Sr4LaO(BO3)3 [Cm, No. 8] by DFT (r2SCAN) -> Sr RMS displacement per axis at 298 K 0.101 angstrom, La RMS displacement per axis at 298 K 0.091 angstrom, B RMS displacement per axis at 298 K 0.089 angstrom, O RMS displacement per axis at 298 K 0.117 angstrom
Tb3OsB7 [Cmcm, No. 63] by DFT (r2SCAN) -> theoretical density 9.46 g/cm³, energy relative to competing phases -9 meV/atom, D(EF) 0.14 per eV per atom
ordered Zn0.5Cd0.5P2 [Pc, No. 7] by DFT-PBEsol (remark: doubtful) -> hole effective mass mh* harmonically averaged over directions 0.575 m₀
Ba2CaSnSe4 [P2/m], electrons by HSE06 + spin-orbit coupling -> thermopower at 600 K for a doping level of 1e+18 cm⁻³ -603 μV/K, thermopower at 600 K for a doping level of 1e+19 cm⁻³ -406 μV/K, thermopower at 600 K for a doping level of 1e+20 cm⁻³ -218 μV/K, thermopower at 600 K for a doping level of 1e+21 cm⁻³ -76 μV/K
Ge2SiC [P-4m2, No. 115], at 3 GPa by DFT (r2SCAN) -> atomic volume 16.0 Å3/atom
ZrTiMnFe3 [R3m, No. 160], double counting: fixed, bands: r2scan, kelvin: 600 by r²SCAN+DMFT at 600 K with a fixed double counting -> magnetic-ion contribution to the states at the poorer edge of the DMFT gap (0 if there is no gap or a wide band sets it) 0.00 %
Cs3Mo2Cl9 [P6_3/mmc, No. 194] by r²SCAN+U+rVV10 -> electron density-of-states effective mass 5.5 m₀, NC (300 K) 3.3e+20 cm^-3, spacing of the two lowest conduction bands in the spin channel of the CBM 0.00 eV, valence-band hole effective mass 6.5 m₀, hole DOS mass mdh 8.2 m₀, Nv at 300 K 5.9e+20 cm^-3
Y3Ni4Ga2 [C2/m, No. 12] by DFT (r2SCAN) (remark: metallic, and in good metals electrons carry most of the heat) -> B/G ratio 2.88, longitudinal acoustic velocity 4.76 km/s, transverse speed of sound 2.32 km/s, vm 2.61 km/s, Debye temperature θD 298 K, minimum lattice thermal conductivity κ_min 0.77 W/mK
Bi4SnSe7 [P-3m1, No. 164] by r²SCAN+rVV10 -> F_vib(50 K) 17 meV/atom, F_vib(100 K) 10 meV/atom, F_vib(200 K) -21 meV/atom, F_vib(298 K) -63 meV/atom, F_vib(600 K) -236 meV/atom, F_vib(1000 K) -525 meV/atom
SrGeO3 [C2/c], holes by HSE06 + spin-orbit coupling -> thermopower at 300 K for a doping level of 1e+18 cm⁻³ 688 μV/K, thermopower at 300 K for a doping level of 1e+19 cm⁻³ 490 μV/K, thermopower at 300 K for a doping level of 1e+20 cm⁻³ 297 μV/K, thermopower at 300 K for a doping level of 1e+21 cm⁻³ 131 μV/K
LiGaCr4S8 [F-43m] by DFT (r2SCAN) -> magnetic transition temperature (MFA) 165 K, Curie-Weiss temperature θCW 139 K, magnon bandwidth W 42 meV
ordered Hf0.5Zr0.5O2 [P2_1, No. 4], nitrogen incorporated on the oxygen sublattice (N_O), site 2a at 0.43 0.14 0.37 by r²SCAN with HSE06 band edges (remark: further charges may be stable) -> (0/-1) defect level above the top of the valence band 2.18 eV, (0/-1) defect level below the bottom of the conduction band 3.52 eV
MnCr2HfS6 [R3, No. 146] by DFT (r2SCAN) -> elastic constant C11 144 GPa, elastic constant C12 54.9 GPa, elastic constant C13 62.7 GPa, elastic constant C33 142 GPa, elastic constant C44 54.6 GPa, elastic constant C14 -10.4 GPa
Pb2HgO2Cl2 [C2/m, No. 12] by r²SCAN+rVV10 -> mean on-site force constant Φii of Pb 94 N/m, mean on-site force constant Φii of Hg 213 N/m, mean on-site force constant Φii of O 153 N/m, mean on-site force constant Φii of Cl 31 N/m
Sm3CuSnS7 [P6_3, No. 173] by DFT (r2SCAN) -> largest longitudinal component of the piezoelectric stress tensor in any direction 1.12 C/m2, highest longitudinal piezoelectric charge constant d 41.2 pC/N, largest shear piezoelectric modulus d 44.0 pC/N, abs(dh) 11.8 pC/N, largest longitudinal open-circuit electric field per unit uniaxial stress 227 mV m/N, highest thickness coupling coefficient k_t² 13.3 %
InRuO4 [P2/c] by DFT (r2SCAN) -> E above hull 0.0 meV/atom, cohesive energy Ec 4.72 eV atom⁻¹, theoretical density 6.65 g/cm³
Li3AlH6 [P2_1/c, No. 14] by r²SCAN shifted to the HSE06 gap -> long-wavelength limit of the optical refractive index n∞ 1.89, electronic contribution to the dielectric constant 3.58, RI at 589 nm 1.94, birefringence Δn at long wavelengths 0.032, birefringence Δn at 589 nm 0.036, Abbe number (νd) 25
Os2VGe [Fm-3m, No. 225] by r²SCAN+rVV10 -> max. atomic moment 0.99 μB, Js 0.22 T, magnitude of the spin polarisation of the Fermi-level density of states 97 %, lowest energy among non-FM spin configurations, referenced to FM 11 meV per magnetic atom
PbBiCuO2Se [P4/nmm, No. 129] by r²SCAN+rVV10 -> atomic volume 18.0 Å3/atom
zeta-MnZn13 by DFT (r2SCAN) -> fractional change in magnetic moment per fractional change in volume 1.19, hydrostatic bulk modulus 81.1 GPa
NiTeO4 [Imma], at 600 K by r²SCAN+U -> phononic part of the thermal conductivity 6.6 W/mK, phonon thermal conductivity of the isotopically pure crystal 6.7 W/mK, κL at 100 nm grain size 4.8 W/mK, phonon thermal diffusivity Dph 2.3 mm²/s, heat capacity at constant volume (Cv) 2.90 MJ/(m³ K), mode-heat-capacity-weighted average anharmonic linewidth as a percentage of frequency 2.9
ThOSe [P4/nmm, No. 129] by r²SCAN + spin-orbit coupling (remark: The undoped crystal's own electrons and holes change the coefficient by 10 μV/K or more up to 10¹⁸ per cm³ at 900 K, and the second set's often at heavier doping and lower temperature too. Those values hang on the gap, and on giving electrons and holes the same relaxation time. r2SCAN usually makes a gap too narrow. HSE06 gives these bands a gap of 1.36 eV) -> σ/τ at zero doping and T = 600 K 0.00015 ×10¹⁸ per Ω m s, σ/τ at zero doping and T = 900 K 0.0077 ×10¹⁸ per Ω m s
RuSbTe4 [P2/m, No. 10], no spin by r²SCAN+rVV10 -> atomic volume 27.6 Å3/atom
KLiCu2Cl4 [I222, No. 23] by r²SCAN+rVV10 -> K-site Vzz 0.73 ×10²¹ V/m², asymmetry parameter η of the K EFG tensor 0.63, magnitude of CQ(K) 1.06 MHz, highest ν_NQR(K) 0.563 MHz, Li-site Vzz -0.025 ×10²¹ V/m², asymmetry parameter η of the Li EFG tensor 0.51